Simulation summary

Within HSE06+D3, CsICl2 (P63/mmc) is found to have a volume of the conventional unit cell of 287.7 Å³, a number of formula units Z of 2 and a volume per atom of 35.96 Å³.

V7Al3 (Cm) was studied in r2SCAN, where its unit-cell volume equals 572.8 Å³, its number of atoms in the cell equals 40 and its volume per atom equals 14.32 Å³.

ZnScNb2N5 (C2/m) was studied in r2SCAN, where its unit cell volume (Z = 4) equals 433.4 Å³.

Within MACE-MPA-0 (machine-learned potential), PtNi$_2$Si$_4$ (R$\bar{3}$m, #166) is found to have a unit cell volume (hexagonal axes) of 292.5 Å³ and a number of formula units Z of 3.

Within HSE06, Sn$_6$SiO$_8$ (F$\bar{4}$3m, #216) is found to have a unit cell volume (Z = 4) of 1118 Å³.

Within BLYP, RbBa$_2$P$_5$O$_{15}$ (Pc, #7) is found to have a unit-cell volume (Z = 2) of 755.8 Å³.

CaSnO3 (R-3) was studied in r²SCAN+U, where its unit cell volume (hexagonal axes, 30 atoms) equals 401.1 Å³.

In2SnSe5 (P1) was studied in PBEsol, where its cell volume V equals 256.2 Å³, its number of formula units Z equals 1 and its volume per atom equals 32.02 Å³.

Pt$_5$Ni (P$\bar{6}$2m, #189) was studied in PET-OMat-S (machine-learned potential), where its unit-cell volume equals 90.08 Å³ and its number of formula units Z equals 1.

Fe$_2$O(SO$_4$)$_2$ (C2/m, #12) was studied in r²SCAN+U, where its cell volume equals 322.4 Å³ and its number of formula units Z equals 2.

Within MACE-MPA-0 (machine-learned potential), RhCu$_5$Ir$_3$ (Imm2, #44) is found to have a unit-cell volume (18 atoms) of 236.5 Å³.

Within MACE-MPA-0 (machine-learned potential), CaAu$_3$B (P$\bar{6}$m2, #187) is found to have a volume of the unit cell of 91.67 Å³ and a number of atoms in the cell of 5.